Compound	Symmetry	Theory	Remark	Result
La6Ag5Al	Cmmm, no. 65	r2SCAN	-	volume of the conventional unit cell (Z = 2) 668.2 Å³
Cs3KTa3BiO12	R-3m, no. 166	PBEsol	-	volume of the unit cell (hexagonal axes) 836.8 Å³; number of formula units Z 3
Hf2TaC3	Immm, no. 71	r2SCAN	-	unit-cell volume 143.2 Å³; number of formula units Z 2
MgSn(PO4)2	C2/m, no. 12	r2SCAN	-	unit cell volume (Z = 2) 273.4 Å³; volume per atom 11.39 Å³
Cu3SbTe4	P-43m	MACE-MPA-0 (machine-learned potential)	-	cell volume 231.5 Å³; number of formula units Z 1; volume per atom 28.94 Å³
Th3PN3	P63mc, no. 186	PBE	-	cell volume (14 atoms) 271.2 Å³; volume per atom 19.37 Å³
Ag3NbSe4	P-43m, no. 215	rMS-RPBEl	-	cell volume V (Z = 1) 241.6 Å³
HfZrTi4V2Si8	Cmmm	PBEsol	-	volume of the unit cell 464.9 Å³; number of atoms in the cell 32; volume per atom 14.53 Å³
La4Y2OsCd2	Immm, no. 71	r2SCAN	-	cell volume 1104 Å³; number of atoms in the cell 36
HAsOI2	P-1, no. 2	r2SCAN+D4	-	conventional cell volume (10 atoms) 275.3 Å³
FrAuH2	R-3m, no. 166	r2SCAN+rVV10	-	cell volume (hexagonal axes, 12 atoms) 277.3 Å³; volume per atom 23.11 Å³
rock-salt ZrN	Fm-3m	PW91	-	unit-cell volume (Z = 4) 97.39 Å³; volume per atom 12.17 Å³
SrTiO3	Imma, no. 74	PBE	-	cell volume 243.6 Å³; number of formula units Z 4
K2Pt	P63/mmc, no. 194	r2SCAN+rVV10	-	cell volume V (Z = 2) 172.0 Å³; volume per atom 28.66 Å³
KNaCoO3	P21	HSE06	-	unit cell volume (Z = 2) 194.2 Å³
Sn	Pmmn	PBE	-	unit-cell volume (2 atoms) 55.63 Å³
Li2InGaTe4	I-4, no. 82	r2SCAN	-	cell volume 507.5 Å³; number of formula units Z 2
FeCo4Al3	P4/mmm	PBEsol	-	cell volume (8 atoms) 89.84 Å³
Gd2MgTe4	P-3m1, no. 164	r2SCAN	-	unit cell volume 504.7 Å³; number of atoms in the cell 14
HfTa2VC3	R3m, no. 160	r2SCAN	-	unit cell volume (hexagonal axes) 255.7 Å³; number of formula units Z 3; volume per atom 12.17 Å³
FeGeAsO	Pmc21, no. 26	r2SCAN	-	volume of the conventional unit cell 135.1 Å³; number of formula units Z 2
Ba3LaIr	P4/mmm, no. 123	r2SCAN	-	unit cell volume (Z = 1) 235.0 Å³
Ni15O16	R-3m, no. 166	r2SCAN	-	volume of the conventional unit cell (hexagonal axes) 851.0 Å³; number of atoms in the cell 93
cubic perovskite PbTiO3	-	PBE+U	-	cell volume V 63.38 Å³; number of formula units Z 1
Nb3TiN4	P-6m2, no. 187	PBE	-	cell volume (Z = 1) 85.30 Å³
ZrTi6Ge4	R-3m, no. 166	PBEsol	-	volume of the unit cell (hexagonal axes, 33 atoms) 531.5 Å³
PbGeSi6	P3m1, no. 156	GFN1-xTB (tight binding)	-	cell volume V (Z = 1) 195.1 Å³
WSeS	C2/m	PET-OMAD-S+D3(BJ) (machine-learned potential)	-	cell volume 212.2 Å³; number of atoms in the cell 12
CuS2Cl	C2221, no. 20	HSE06+D3	doubtful: it relaxed to a cell whose proportions differ from the given one's by over 8%	unit cell volume (Z = 4) 370.2 Å³
WSi2	Fmmm, no. 69	r2SCAN+SOC	-	cell volume (Z = 4) 160.9 Å³; volume per atom 13.41 Å³
Pb2CdHgSe4	I-42m	HSEsol	-	conventional cell volume (16 atoms) 531.8 Å³
Co3CuO	Pm-3m, no. 221	LDA	-	cell volume (Z = 1) 49.19 Å³; volume per atom 9.837 Å³